First-principles data

r2SCAN+rVV10 with HSE06 band edges gives scandium antimonide (100) [Fm-3m]/chromium nitride (100) [Fm-3m] (remark: this method failed a lab check: a barrier's change between two metals on one substrate) an electron injection barrier of 0.518 eV and a hole injection barrier of 1.10 eV.
r2SCAN+U+rVV10 predicts that Cl6 Cr1 Pb1 Rb1 [#149] has an E_above_hull of 75 meV/atom, a density of 3.31 g/cc and a formation energy E_f calculated with spin–orbit coupling (SOC) of -1.522 eV per atom.
GGA-PBEsol predicts that TiCoFe4 [F-43m] has a net magnetic moment μ of 1.28 μB per atom.
r²SCAN predicts that lutetium tungstate [#15] has an electronic part of the relative permittivity (εel) of 4.01, an ionic contribution to the dielectric constant of 7.38, an optical index n of 2.00, an optical birefringence of 0.049, a R (below Eg) of 0.112 and a clamped-ion polarisability of 26.4 Å³ per formula unit.
r²SCAN gives Au5 Bi1 Ge1 [#123] a per-atom electron population of the occupied Bi(6s) states of 1.9, a band center ε_6s − EF of occupied Bi states of -11.07 eV, a per-atom electron population of the occupied Bi(6p) states of 3.3 and a band center ε_6p − EF of occupied Bi states of -3.46 eV.
HSE predicts that NaLiWCl6 [P-31c] has a calculated min. direct gap of 1.45 eV.
r²SCAN gives RbCdZrF7 [Cmcm] a density of 4.35 g/cc.
r2SCAN + SOC gives valence-band holes in ordered Ba0.5Ca0.5CrO4 [#164] a Seebeck coefficient (1e+18 cm⁻³ doping, 600 K) of 742 uV/K, a Seebeck coefficient (1e+19 cm⁻³ doping, 600 K) of 543 uV/K, a Seebeck coefficient (1e+20 cm⁻³ doping, 600 K) of 345 uV/K and a Seebeck coefficient (1e+21 cm⁻³ doping, 600 K) of 153 uV/K.
r²SCAN predicts that CaLaRu2Si4 [Pm] has a calculated bandgap of 0.00 eV.
r²SCAN predicts that Co1 Ni2 Zr1 [#123] has a formation energy from the elements of -0.26 eV per atom.
r2SCAN+rVV10 predicts that F7 Ir1 Te1 [#13] has a net magnetic moment μ of 0.00 μB per atom.
GGA-PBEsol gives a Ti-for-Ag substitution (6-fold site) in Ag4 O4 S1 Te1 [#198] (1 out of 16) a calculated widest band gap in the vicinity of the Fermi level of 0.553 eV and a calculated energy gap between occupied and unoccupied states of 0.088 eV.
r²SCAN gives HfTaAl2 [P4/mmm] a volume of 17.5 Å^3/atom.
r²SCAN predicts that As2 Cs1 Mg3 P1 Zn1 [#25] ((010) plane strained biaxially by -1.5%, remaining dimensions unchanged) has a threshold energy for strong absorption (10 per micrometer) of 2.768 eV, a reflectance at 589 nm of 27.21 %, a n at 589 nm of 3.175, an optical constant k at λ = 589 nm of 0.131, a n at 193 nm of 1.223 and an optical constant k at λ = 193 nm of 2.124.
HSE06 with independent particles gives As2 Ba2 Ca1 F4 Mg2 [#139] (wavelength: 193) an absorption coefficient α at λ = 193 nm from the HSE06 band structure of 124.10 per μm and an ε∞ (HSE06-IPA) of 4.95.
HSE gives a Ga–Mg defect pair (Ga_Zr–Mg_Zr) in monoclinic zirconium oxide a binding energy (Ga_Zr^{1-} + Mg_Zr^{2-} ⇌ (Ga_Zr–Mg_Zr)^{3-}, energy released on pairing) of -0.16 eV.
HSE gives O9 Ta2 Zn4 [#165] a calculated min. direct gap of 4.90 eV, a calculated band gap including spin-orbit coupling of 4.80 eV, a density of 7.73 g/cc and a signed distance to the hull of all other phases (positive above) of 49 meV/atom.
r²SCAN predicts that Ca2Pt8P [Amm2] has a ⟨q_Bader⟩(Ca) of 1.49 e, a ⟨q_Bader⟩(Pt) of -0.41 e and a ⟨q_Bader⟩(P) of 0.33 e.
r2SCAN with HSE06 band edges predicts that N on O's site in Ge(TeO3)2 [P21/c] (site 4e at 0.29 0.15 0.99, in the growth that favours it most) has a defect formation energy of the +3 charge state for EF at the valence band edge of 0.25 eV, a defect formation energy of the +2 charge state for EF at the valence band edge of 1.49 eV, a defect formation energy of the 0 charge state for EF at the valence band edge of 3.93 eV and a defect formation energy of the -1 charge state for EF at the valence band edge of 6.04 eV.
r²SCAN gives ordered ScSb0.75P0.25 [#65] (remark: metallic, and in good metals electrons carry most of the heat) a B/G of 1.69, a longitudinal wave velocity of 5.22 km s⁻¹, a transverse wave speed cT of 3.00 km s⁻¹, a mean acoustic wave velocity of 3.33 km s⁻¹, a T_Debye of 346 K and a glass limit of κ_lat of 0.76 W/m·K.
HSE gives HgGa2GeP4 [Pmn21] a calculated min. direct gap of 1.81 eV, a calculated band gap including spin-orbit coupling of 1.77 eV, a density of 5.23 g/cc and a signed distance to the hull of all other phases (positive above) of 11 meV/atom.
r²SCAN gives Ag1 Ca2 Pd3 [#194] a reflectivity at 450 nm of 53 %, a reflectivity at 550 nm of 51 %, a reflectivity at 633 nm of 52 % and a reflectivity at 650 nm of 53 %.
HSE predicts that a (11-20)-oriented F6 Fe1 Li1 Mn1 surface [#150] (a half-occupied layer of F termination above Li2F2, from the bulk band edges) has a surface ionization potential of 8.16 eV.
r²SCAN gives Ag2 Eu1 F8 Na1 [#97] a saturation magnetization of 0.56 T.
r²SCAN gives O1 Zr2 [#149] a reflectivity at 450 nm of 50 %, a reflectivity at 550 nm of 52 %, a reflectivity at 633 nm of 54 % and a reflectivity at 650 nm of 54 %.
r²SCAN gives Mn1 Ni2 [#8] a volume of 11.4 Å^3/atom.
r²SCAN predicts that bismuth orthophosphate [#63] has a formation energy from the elements of -2.07 eV per atom. When BiPO4 (monoclinic, P21/c) is measured, the formation enthalpy is -1173 kJ/mol, or -2.026 eV/atom.
HSE gives Al2 Nb1 Ti1 [#123] (m/n superlattice, m = 3, n = 3) a single-crystal elastic constant C11 of 301.5 GPa, a single-crystal elastic constant C12 of 46.95 GPa, a single-crystal elastic constant C13 of 86.41 GPa, a single-crystal elastic constant C33 of 218.5 GPa and a single-crystal elastic constant C44 of 121.6 GPa.
HSE06+D3 gives C2H8FN4O4P [#9] ([001] axis strained uniaxially by -0.8%) a d_max from P to its first coordination shell of 1.572 angstrom and a mean lateral strain ε_lat of 0.171 %.
GGA-PBEsol predicts that N4 Ti3 W1 [#156] has a volume of 11.8 Å^3/atom.
HSE predicts that Ca1 Cd3 O4 [#65] has a volume of 13.2 Å^3/atom.
r²SCAN predicts that cubic dilithium sulfide has a shortest Li–S distance of 2.46 angstrom.